Simulation summary

* ordered CuGaSe0.5S1.5 [C2], N_Se: r²SCAN with HSE06 band edges trap level E_t − E_v (0/-1) 0.08 eV, trap depth E_c − E_t (0/-1) 1.86 eV
* Dy2S3 [Pnma], at 600 K: r²SCAN 100 × F_cubic/F_harmonic at classical thermal displacements 22, Γ_4ph as a percentage of Γ_total for heat-carrying phonons 12, percent of lattice heat conduction due to interband phonon tunneling 21
* Mg3SrZn3 [P6_3/m]: r²SCAN shear modulus G 12.2 GPa, E 33.0 GPa, transverse contraction ratio 0.35, density 3.83 g/cm³, bulk modulus under hydrostatic loading 34.5 GPa, universal elastic anisotropy (A_U) 1.7
* In2LiPtTi2 [P-6m2]: GGA-PBEsol lowest q = 0 optical phonon frequency ν_opt (minus sign if imaginary) -25.39 1/cm
* Bi5CaIn2 [I4/mmm]: r²SCAN+rVV10 free-carrier plasma energy without interband screening 6.19 eV, lowest bare plasma energy over all polarisations 5.90 eV, lowest plasmon energy ħω_pl 12.54 eV, −ε′/ε″ (633 nm) 1.1, solar absorptance of an opaque sample 21 %, visible light transmittance of a 10 nm film 17 %
* LaMn2GeN [Cmcm]: r²SCAN paramagnetic Curie–Weiss temperature -1930 K
* Sr0.5Pb0.5SnO3/BaTiO3 heterojunction grown on BaTiO3(001): a dielectric-dependent hybrid with spin–orbit coupling band offset VBM(Sr0.5Pb0.5SnO3) − VBM(BaTiO3) 0.283 eV, computed energy gap of Sr0.5Pb0.5SnO3 3.368 eV, computed energy gap of BaTiO3 3.187 eV
* Al4Ga2N5P [P3m1], +0.75% biaxial strain in the (11-20) plane: PET-OMat-S (machine-learned potential) strain energy per atom 1.355 meV atom⁻¹, mean in-plane stress (negative in compression) 2.357 GPa
* CaMnO5Si [C2/c]: r²SCAN density 3.90 g/cm³, cohesion energy 5.83 eV atom⁻¹
* HgMg2O3 [P-6m2]: GGA-PBEsol lowest q = 0 optical phonon frequency ν_opt (minus sign if imaginary) -171.3 1/cm
* CSrTi [C2/m]: r²SCAN E_f -0.41 eV atom⁻¹
* Ga3Mg5 [I4/mcm]: r²SCAN volume 19.7 Å3/atom
* Sr3Pt2Bi4 [C2/m]: r²SCAN+rVV10 partial DOS of Sr 4d states at E_F per eV and Sr atom 0.21, partial DOS of Pt 5d states at E_F per eV and Pt atom 0.28, partial DOS of Bi 6s states at E_F per eV and Bi atom 0.018, partial DOS of Bi 6p states at E_F per eV and Bi atom 0.36
* KEuFe4P4 [P4/mmm]: r²SCAN d_NN(Fe–P) 2.26 Å, d_NN(Eu–P) 3.14 Å, d_NN(K–P) 3.42 Å
* Ba2BiLaO6 [C2/m], Bi_La: r²SCAN with HSE06 band edges (remark: further charges may be stable) trap level E_t − E_v (+2/0) 1.75 eV, trap depth E_c − E_t (+2/0) 1.75 eV
* Nb3P4V [P3m1], on the lattice of Hf3VP4: PET-OMat-S (machine-learned potential) lowest q = 0 optical phonon frequency ν_opt (minus sign if imaginary) 90.45 1/cm
* O13Sn3Ta2Zn2(101) surface [P-1]: r²SCAN E_vac − E_VBM 7.12 eV
* CrV2W [Immm]: r²SCAN K_0 245 GPa
* B2CrTa2 [P4/mbm]: r²SCAN with spin–orbit coupling (remark: The undoped crystal's own electrons and holes change the coefficient by 10 μV/K or more up to 10²¹ per cm³ at 300 K, up to 10²¹ at 600 K and up to 10²¹ at 900 K, and the second set's often at heavier doping and lower temperature too. Those values hang on the overlap, and on giving electrons and holes the same relaxation time. r2SCAN can close a real gap) undoped Seebeck coefficient α at 300 K (scattering rate ∝ DOS) -30 μV K⁻¹, undoped Seebeck coefficient α at 600 K (scattering rate ∝ DOS) -46 μV K⁻¹, undoped Seebeck coefficient α at 900 K (scattering rate ∝ DOS) -41 μV K⁻¹
* Y4CS [P2/m]: r²SCAN ρλ figure of merit along the worst transport axis 130 ×10⁻¹⁶ Ω m²
* MnSiZr(101) surface [Pnma]: RPBE E_ads(N) from RPBE -2.12 eV
* ordered Ga0.75Al0.25N [Pm], self-trapped electron polaron: r²SCAN (remark: no self-trapped carrier was found) stabilisation energy of the self-trapped state 0.00 eV
* W2MoCoB3 [Cmcm]: r²SCAN V_zz at the W nucleus -4.77 ×10²¹ V/m², asymmetry parameter of the electric field gradient at W 0.12, V_zz at the Mo nucleus -3.30 ×10²¹ V/m², asymmetry parameter of the electric field gradient at Mo 0.93, Mo quadrupolar coupling constant C_Q (absolute value) 1.75 MHz, maximum molybdenum nuclear quadrupole resonance (NQR) frequency 0.470 MHz
* LaAlO glass (atomic ratio La:Al:O = 20:20:60), C_i, mean over sites: HSE (remark: this method failed its lab check; a learned potential made the glass) trap level E_t − E_v (+1/-1) 3.57 eV, trap depth E_c − E_t (+1/-1) 1.70 eV, trap level E_t − E_v (-1/-3) 4.02 eV, trap depth E_c − E_t (-1/-3) 1.25 eV, trap level E_t − E_v (-2/-4) 3.91 eV, trap depth E_c − E_t (-2/-4) 1.36 eV
* B2DyIr3 [P6/mmm]: r²SCAN with spin–orbit coupling (remark: The undoped crystal's own electrons and holes change the coefficient by 10 μV/K or more up to 10²¹ per cm³ at 300 K, up to 10²¹ at 600 K and up to 10²¹ at 900 K, and the second set's often at heavier doping and lower temperature too. Those values, of which some even have their sign reversed, hang on the overlap, and on giving electrons and holes the same relaxation time. r2SCAN can close a real gap. In the DFT code and without spin-orbit coupling, HSE06 gives these bands no gap) intrinsic electron or hole concentration at 300 K 2.5e+21 cm⁻³, intrinsic electron or hole concentration at 600 K 2.7e+21 cm⁻³, intrinsic electron or hole concentration at 900 K 2.8e+21 cm⁻³
* Li5PTe [P4/mmm]: SCAN average electron effective mass 0.41 mₑ
* AsLiMo2O9 [Pmmn]: r²SCAN mean Bader basin volume V_Bader of Li 3.1 Å³, mean Bader basin volume V_Bader of Mo 9.4 Å³, mean Bader basin volume V_Bader of As 7.9 Å³, mean Bader basin volume V_Bader of O 16.1 Å³
* beta-Ga2O3, S_O–Cl_O pair: PBE0 association energy for Cl_O^• + S_O^•• -> (Cl_O-S_O)^••• (energy released on pairing) -0.42 eV, association energy for Cl_O^• + S_O^× -> (Cl_O-S_O)^• (energy released on pairing) 0.01 eV
* Ba2Ni3Pt [R-3m], -1% uniaxial strain along [0001]: HSE volume 18.6 Å3/atom
* CdGeLi2Se2Te2 [Fmm2], -1% biaxial strain in the (010) plane: GGA-PBEsol lowest q = 0 optical phonon frequency ν_opt (minus sign if imaginary) 36.43 1/cm
* CrMo2N2Ta [P4mm]: HSE (remark: doubtful) maximum local spin moment 2.748 μB
* Ca2Nb2O7 [Cmc2_1]: r²SCAN electron Fröhlich coupling constant 4.86, conduction-band polaron binding energy 347 meV, mean LO phonon frequency ω_LO 69 meV